DFT results

Within r2SCAN+rVV10, monoclinic Cr3 Ge4 V1 Zr4 (C2/m) (remark: doubtful: the run may have ended in a false, metastable or unconverged electronic or spin state; another spin order may be lower) is found to have a total magnetic moment of 6.99 μB/formula unit.
Within r2SCAN, rhombohedral C2 Re1 Sc1 (R3̄m) is found to have a net magnetic moment of 0.00 μB per formula unit.
Within optB86b-vdW, tetragonal Al2 Cu1 Li1 Te4 (I4̄2m) is found to have a total magnetic moment of 0.00 μB/formula unit.
cubic Ca1 N2 Ta1 (Fd3̄m) was studied in r2SCAN, where its total magnetic moment equals 0.00 μB/formula unit.
Within HSEsol, orthorhombic Mn2 S3 Zn1 (Immm) (remark: not the ground state) is found to have a total magnetic moment per formula unit of 10.00 μB.
orthorhombic Mn1 O3 Pb1 (Pnma) was studied in r2SCAN, where its magnetic moment per formula unit equals 0.00 μB.
Within r2SCAN, orthorhombic O4 Sc1 Y2 (Cmc2₁) is found to have a total magnetic moment of 0.00 μB/formula unit.
cubic Ti3 Zn1 (Pm3̄m) was studied in r2SCAN, where its total spin moment per formula unit equals 0.00 μB.
Within PBEsol, Lu6CoBi2 (P-62m) is found to have a net magnetic moment of 0.00 μB per formula unit.
Within r2SCAN, orthorhombic B2 K3 Mn1 O6 (Pnnm) (remark: another spin order may be lower) is found to have a magnetic moment per formula unit of 4.00 μB.
tetragonal Ni2 Np1 Si2 (I4/mmm) was studied in HSE06, where its net moment equals 0.00 μB/formula unit.
Within r2SCAN+rVV10, orthorhombic Au1 Bi1 K2 (Cmcm) is found to have a net magnetic moment of 0.00 μB/formula unit.
IrSi2 (Fm-3m) was studied in r2SCAN+rVV10, where its magnetic moment equals 0.00 μB per formula unit.
monoclinic H2 Mn5 O10 (Cm) was studied in r2SCAN+U, where its total spin moment equals 3.00 μB per formula unit.
rhombohedral Cs2 I4 K1 Rb1 (R3̄m) was studied in r2SCAN+rVV10, where its total spin moment per formula unit equals 0.00 μB.
cubic Al1 Mn1 Ni2 (Fm3̄m) was studied in PBE, where its magnetic moment equals 4.14 μB/formula unit.
orthorhombic Ba1 Ir1 Pt4 Th4 (Cmcm) was studied in r2SCAN+rVV10, where its net magnetic moment equals 0.00 μB per formula unit.
rhombohedral Br6 Ca6 Hg1 I6 S1 (R3̄) was studied in r2SCAN, where its total magnetic moment equals 0.00 μB/formula unit.
Zr5In4 (P63/mcm) was studied in r2SCAN, where its net magnetic moment equals 0.00 μB per formula unit.
Within r2SCAN, tetragonal Hf2 Ir2 Mg1 Os1 (P4/mmm) is found to have a magnetic moment per formula unit of 0.00 μB.
rhombohedral Li1 Mo4 N5 (R3m) was studied in r2SCAN, where its net magnetic moment equals 0.00 μB per formula unit.
Cr2O3 (R-3c) was studied in r2SCAN (remark: not the ground state), where its net magnetic moment per f.u. equals 6.0 Bohr magnetons.
tetragonal Ir1 Mn4 V5 (P4/mmm) was studied in r2SCAN, where its magnetic moment per formula unit equals 0.06 μB.
orthorhombic CrB was studied in r2SCAN (remark: in its own antiferromagnetic order), where its net magnetic moment equals 0.00 μB per formula unit.